Simulation summary

In3AlO6 (R-3), Si on Al's site, site 3a at 0 0 0, in the growth that favours it most | r2SCAN with HSE06 band edges (remark: further charges may be stable) | formation energy E_f of the defect with charge +1 for a Fermi level at the top of the valence band: -2.30 eV | formation energy E_f of the defect with charge 0 for a Fermi level at the top of the valence band: 1.01 eV
Ag3AsS4 (#218), holes | r2SCAN + spin-orbit coupling (remark: The undoped crystal's own electrons and holes change the coefficient by 10 μV/K or more up to 10¹⁸ per cm³ at 600 K and up to 10¹⁹ at 900 K, and the second set's often at heavier doping and lower temperature too. Those values, of which some even have their sign reversed, hang on the gap, and on giving electrons and holes the same relaxation time. r2SCAN usually makes a gap too narrow. HSE06 gives these bands a gap of 1.38 eV) | Seebeck coefficient α for a doping density of 1e+18/cm³ at room temperature: 659 μV/K | Seebeck coefficient α for a doping density of 1e+19/cm³ at room temperature: 461 μV/K | Seebeck coefficient α for a doping density of 1e+20/cm³ at room temperature: 267 μV/K | Seebeck coefficient α for a doping density of 1e+21/cm³ at room temperature: 100 μV/K
Pd3PtAu4 (#139) | DFT (r2SCAN) | cell volume per atom: 16.2 Å3/atom
Be4B (#129) | vdW-DF2 | bulk modulus B0: 139 GPa [experiment: bulk modulus = 132 GPa (ceramic, contains BeO and BeB2 impurities and some porosity)]
AgRu2(P2O7)2 (#2), at T = 600 K | DFT (r2SCAN) | lattice thermal conductivity: 1.3 W/mK | lattice thermal conductivity without isotope scattering: 1.3 W/mK | lattice thermal conductivity at a crystallite size of 100 nm: 1.3 W/mK | thermal diffusivity α (lattice only): 0.45 mm²/s | heat capacity at constant volume (Cv): 2.91 MJ/(m³ K) | anharmonic linewidth/frequency (heat-capacity-weighted, %): 6.7
Sr3TaO6 (#14) | DFT (r2SCAN) | magnetic moment per atom: 0.10 μ_B/atom
Mo(100)/monolayer SnS contact | r2SCAN+rVV10 (remark: the sheet didn't stay whole) | unrelaxed W_sep: 4.55 J m⁻² | equilibrium interlayer distance deq: 1.83 Å | contact work function: 3.91 eV | VL shift on addition of the two-dimensional layer: 0.787 eV
La3YAu4 (#123) | DFT (r2SCAN) | unscreened intraband plasma energy: 4.97 eV | lowest unscreened intraband plasma energy over electric-field directions: 4.16 eV | lowest-energy plasmon: 11.83 eV | −Re(ε)/Im(ε) at a wavelength of 633 nm: 0.31 | total solar absorptance of an opaque surface: 37 % | visible light transmittance of a 10 nm film: 34 %
LaTlSe2 (#166) | hybrid DFT (HSE06) | calculated smallest valence-to-conduction band gap at the same k-point: 2.748 eV
2D heterostructure WSTe/SnSe2 | r2SCAN+rVV10 (remark: unreliable, as it has next to no gap) | binding energy Eb: 16.75 meV/Å² | van der Waals gap: 3.676 Å
C12H12NaO12Y (#20) | r2SCAN+rVV10 | electron effective mass m*: 3.50 mₑ
Cu(100)/monolayer arsenene contact | r2SCAN+rVV10 | unrelaxed W_sep: 1.29 J m⁻² | equilibrium interlayer distance deq: 2.23 Å | contact work function: 4.68 eV | VL shift on addition of the two-dimensional layer: -0.295 eV